{"compound": "Ti₂GeO₆", "space_group": "No. 136", "method": "rigid-ion Morse (force field)", "unit-cell volume (18 atoms) [Å³]": 181.8, "volume per atom [Å³]": 10.10}
{"compound": "In3Al3P2Sb4", "space_group": "P3m1", "method": "N12", "cell volume V (Z = 1) [Å³]": 339.4, "volume per atom [Å³]": 28.28}
{"compound": "Ag₂B", "space_group": "No. 164", "method": "r²SCAN+SOC", "volume of the unit cell [Å³]": 84.33, "number of formula units Z": 2}
{"compound": "Sc₄InN₅", "space_group": "No. 166", "method": "MACE-MPA-0 (machine-learned potential)", "unit cell volume (hexagonal axes) [Å³]": 354.2, "number of formula units Z": 3}